## TiNb4 (space group I4/m)
PBEsol results
conventional cell volume: 172.5 Å³
number of atoms in the cell: 10

## RhNiCuAl3 (space group Amm2)
r²SCAN results
conventional cell volume: 156.6 Å³
number of formula units Z: 2

## In6AlAs2Sb5 (space group Cm)
PBEsol results
conventional cell volume: 883.2 Å³
number of atoms in the cell: 28

## In5P2As3 (space group I-4m2)
r²SCAN results
conventional cell volume: 547.3 Å³
number of formula units Z: 2